formula	symmetry	method	50 K vibrational entropy [J/(mol K)]	100 K vibrational entropy [J/(mol K)]	200 K vibrational entropy [J/(mol K)]	298 K vibrational entropy [J/(mol K)]	600 K vibrational entropy [J/(mol K)]	1000 K vibrational entropy [J/(mol K)]
Rb2Ba3Cu2Sb2S10	No. 12	r2SCAN+rVV10	118	294	553	724	1045	1284